Computed values

ZrNbS3Te [P3m1]
functional: vdW-DF2
volume of the unit cell: 155.0 Å³
number of formula units Z: 1